DFT results

LiTl2RhBr6 (space group #164) / r²SCAN+rVV10 shifted to the HSE06 gap / refractive index at 589 nm (across c) 2.33 / refractive index at 589 nm (along c) 2.25
Sc2Pt4AlSi (space group #38), (010) surface plane, 8.8 Å thin film / PBEsol / density of states within about 0.2 eV of the Fermi level 0.437 states/eV per atom